According to r2SCAN meta-GGA, tetragonal ZnPt$_4$Pd$_4$ [I4/mmm, #139] has a plasma frequency of 5.54 eV, an rms Fermi velocity ⟨v_F²⟩^(1/2) of 3.93 ×10⁵ m/s, a product of resistivity and mean free path of 7.61 ×10⁻¹⁶ Ω m², a ħω_p,min of 5.53 eV, a maximum plasma frequency of 5.54 eV and a best-axis ρλ of 7.50 ×10⁻¹⁶ Ω m².
According to r2SCAN meta-GGA, orthorhombic Ce$_2$GeNbN$_5$ [Cmc2$_1$, #36] has a plasma frequency of 0.95 eV, an rms Fermi velocity ⟨v_F²⟩^(1/2) of 0.90 ×10⁵ m/s, a product of resistivity and mean free path of 60.1 ×10⁻¹⁶ Ω m², a ħω_p,min of 0.44 eV, a maximum plasma frequency of 1.20 eV and a best-axis ρλ of 38.7 ×10⁻¹⁶ Ω m².
According to r2SCAN meta-GGA, cubic ZnAgPdMg [F-43m, #216] has a plasma frequency of 8.65 eV, an rms Fermi velocity ⟨v_F²⟩^(1/2) of 12.1 ×10⁵ m/s and a product of resistivity and mean free path of 8.05 ×10⁻¹⁶ Ω m².
According to r2SCAN meta-GGA, orthorhombic AuPtSc$_2$ [Amm2, #38] has a plasma frequency of 4.07 eV, an rms Fermi velocity ⟨v_F²⟩^(1/2) of 4.63 ×10⁵ m/s, a product of resistivity and mean free path of 14.8 ×10⁻¹⁶ Ω m², a ħω_p,min of 3.38 eV, a maximum plasma frequency of 4.40 eV and a best-axis ρλ of 12.5 ×10⁻¹⁶ Ω m².
According to r2SCAN meta-GGA, MoIrPt2 [Pmm2] has a plasma frequency of 6.44 eV, an rms Fermi velocity ⟨v_F²⟩^(1/2) of 5.98 ×10⁵ m/s, a product of resistivity and mean free path of 7.47 ×10⁻¹⁶ Ω m², a ħω_p,min of 4.83 eV, a maximum plasma frequency of 8.20 eV and a best-axis ρλ of 4.89 ×10⁻¹⁶ Ω m².
According to r2SCAN meta-GGA, cubic ZnCuZrMg [F-43m, #216] has a plasma frequency of 5.09 eV, an rms Fermi velocity ⟨v_F²⟩^(1/2) of 6.52 ×10⁵ m/s and a product of resistivity and mean free path of 12.5 ×10⁻¹⁶ Ω m².
According to r2SCAN meta-GGA, TiMoB [Cmcm] has a plasma frequency of 5.06 eV, an rms Fermi velocity ⟨v_F²⟩^(1/2) of 5.03 ×10⁵ m/s, a product of resistivity and mean free path of 9.98 ×10⁻¹⁶ Ω m², a ħω_p,min of 3.07 eV, a maximum plasma frequency of 6.18 eV and a best-axis ρλ of 6.81 ×10⁻¹⁶ Ω m².
At the r2SCAN meta-GGA level, orthorhombic AuPd$_3$Ca$_3$ [Cmcm, #63] shows a plasma frequency of 3.44 eV, an rms Fermi velocity ⟨v_F²⟩^(1/2) of 5.35 ×10⁵ m/s, a product of resistivity and mean free path of 23.4 ×10⁻¹⁶ Ω m², a ħω_p,min of 3.26 eV, a maximum plasma frequency of 3.67 eV and a best-axis ρλ of 20.4 ×10⁻¹⁶ Ω m².
According to r2SCAN meta-GGA, hexagonal Ga$_2$PtMg$_3$Y$_3$ [P-62m, #189] has a plasma frequency of 3.30 eV, an rms Fermi velocity ⟨v_F²⟩^(1/2) of 4.08 ×10⁵ m/s, a product of resistivity and mean free path of 20.3 ×10⁻¹⁶ Ω m², a ħω_p,min of 2.47 eV, a maximum plasma frequency of 4.53 eV and a best-axis ρλ of 11.2 ×10⁻¹⁶ Ω m².
According to r2SCAN meta-GGA, orthorhombic Pt$_2$IrNi [Cmmm, #65] has a plasma frequency of 7.42 eV, an rms Fermi velocity ⟨v_F²⟩^(1/2) of 6.38 ×10⁵ m/s, a product of resistivity and mean free path of 6.04 ×10⁻¹⁶ Ω m², a ħω_p,min of 6.83 eV, a maximum plasma frequency of 8.12 eV and a best-axis ρλ of 5.28 ×10⁻¹⁶ Ω m².
At the r2SCAN meta-GGA level, tetragonal IrNiLaGe$_2$ [P4/nmm, #129] shows a plasma frequency of 3.76 eV, an rms Fermi velocity ⟨v_F²⟩^(1/2) of 5.09 ×10⁵ m/s, a product of resistivity and mean free path of 18.2 ×10⁻¹⁶ Ω m², a ħω_p,min of 2.11 eV, a maximum plasma frequency of 4.36 eV and a best-axis ρλ of 13.5 ×10⁻¹⁶ Ω m².
According to r2SCAN meta-GGA, tetragonal AlZn$_4$Ca$_5$ [P4/mmm, #123] has a plasma frequency of 5.64 eV, an rms Fermi velocity ⟨v_F²⟩^(1/2) of 7.14 ×10⁵ m/s, a product of resistivity and mean free path of 11.7 ×10⁻¹⁶ Ω m², a ħω_p,min of 5.27 eV, a maximum plasma frequency of 5.81 eV and a best-axis ρλ of 11.0 ×10⁻¹⁶ Ω m².
At the r2SCAN meta-GGA level, monoclinic Ga$_3$Cu$_2$Mg$_2$ [C2/m, #12] shows a plasma frequency of 6.77 eV, an rms Fermi velocity ⟨v_F²⟩^(1/2) of 10.8 ×10⁵ m/s, a product of resistivity and mean free path of 12.2 ×10⁻¹⁶ Ω m², a ħω_p,min of 6.45 eV, a maximum plasma frequency of 6.97 eV and a best-axis ρλ of 11.3 ×10⁻¹⁶ Ω m².
According to r2SCAN meta-GGA, tetragonal GaZn$_2$CoCa [P4/mmm, #123] has a plasma frequency of 2.77 eV, an rms Fermi velocity ⟨v_F²⟩^(1/2) of 3.88 ×10⁵ m/s, a product of resistivity and mean free path of 31.4 ×10⁻¹⁶ Ω m², a ħω_p,min of 2.67 eV, a maximum plasma frequency of 2.95 eV and a best-axis ρλ of 27.3 ×10⁻¹⁶ Ω m².
At the r2SCAN meta-GGA level, Sc3Ni2Al [P4/mmm] shows a plasma frequency of 5.01 eV, an rms Fermi velocity ⟨v_F²⟩^(1/2) of 5.23 ×10⁵ m/s, a product of resistivity and mean free path of 10.5 ×10⁻¹⁶ Ω m², a ħω_p,min of 4.51 eV, a maximum plasma frequency of 5.25 eV and a best-axis ρλ of 9.72 ×10⁻¹⁶ Ω m².
At the r2SCAN meta-GGA level, ScNbRu2 [Fm-3m] shows a plasma frequency of 2.83 eV, an rms Fermi velocity ⟨v_F²⟩^(1/2) of 6.35 ×10⁵ m/s and a product of resistivity and mean free path of 40.4 ×10⁻¹⁶ Ω m².
At the r2SCAN meta-GGA level, MoCr7 [R-3m] shows a plasma frequency of 2.02 eV, an rms Fermi velocity ⟨v_F²⟩^(1/2) of 3.70 ×10⁵ m/s, a product of resistivity and mean free path of 49.0 ×10⁻¹⁶ Ω m², a ħω_p,min of 1.99 eV, a maximum plasma frequency of 2.04 eV and a best-axis ρλ of 48.7 ×10⁻¹⁶ Ω m².
According to r2SCAN meta-GGA, cubic Al$_3$FeLa [Pm-3m, #221] has a plasma frequency of 2.07 eV, an rms Fermi velocity ⟨v_F²⟩^(1/2) of 3.69 ×10⁵ m/s and a product of resistivity and mean free path of 46.6 ×10⁻¹⁶ Ω m².
At the r2SCAN meta-GGA level, tetragonal PtCo [P4/nmm, #129] shows a plasma frequency of 6.96 eV, an rms Fermi velocity ⟨v_F²⟩^(1/2) of 5.45 ×10⁵ m/s, a product of resistivity and mean free path of 6.72 ×10⁻¹⁶ Ω m², a ħω_p,min of 5.36 eV, a maximum plasma frequency of 7.63 eV and a best-axis ρλ of 5.33 ×10⁻¹⁶ Ω m².
At the r2SCAN meta-GGA level, orthorhombic SnGa$_5$Zn$_2$ [Immm, #71] shows a plasma frequency of 7.89 eV, an rms Fermi velocity ⟨v_F²⟩^(1/2) of 11.2 ×10⁵ m/s, a product of resistivity and mean free path of 9.38 ×10⁻¹⁶ Ω m², a ħω_p,min of 7.44 eV, a maximum plasma frequency of 8.34 eV and a best-axis ρλ of 8.70 ×10⁻¹⁶ Ω m².
According to r2SCAN meta-GGA, ScZr2Ir3 [P-3m1] has a plasma frequency of 6.17 eV, an rms Fermi velocity ⟨v_F²⟩^(1/2) of 5.62 ×10⁵ m/s, a product of resistivity and mean free path of 7.67 ×10⁻¹⁶ Ω m², a ħω_p,min of 6.16 eV, a maximum plasma frequency of 6.17 eV and a best-axis ρλ of 7.63 ×10⁻¹⁶ Ω m².
At the r2SCAN meta-GGA level, tetragonal Zn$_4$AuSr$_5$ [P4/mmm, #123] shows a plasma frequency of 4.57 eV, an rms Fermi velocity ⟨v_F²⟩^(1/2) of 5.85 ×10⁵ m/s, a product of resistivity and mean free path of 15.6 ×10⁻¹⁶ Ω m², a ħω_p,min of 4.37 eV, a maximum plasma frequency of 4.67 eV and a best-axis ρλ of 14.1 ×10⁻¹⁶ Ω m².
At the r2SCAN meta-GGA level, monoclinic Tl$_2$CdCa$_8$ [C2/m, #12] shows a plasma frequency of 1.75 eV, an rms Fermi velocity ⟨v_F²⟩^(1/2) of 3.59 ×10⁵ m/s, a product of resistivity and mean free path of 60.5 ×10⁻¹⁶ Ω m², a ħω_p,min of 1.20 eV, a maximum plasma frequency of 2.10 eV and a best-axis ρλ of 42.4 ×10⁻¹⁶ Ω m².
According to r2SCAN meta-GGA, monoclinic CuGe$_{13}$Si$_{17}$P [Pm, #6] has a plasma frequency of 0.86 eV, an rms Fermi velocity ⟨v_F²⟩^(1/2) of 2.83 ×10⁵ m/s, a product of resistivity and mean free path of 210 ×10⁻¹⁶ Ω m², a ħω_p,min of 0.41 eV, a maximum plasma frequency of 1.06 eV and a best-axis ρλ of 157 ×10⁻¹⁶ Ω m².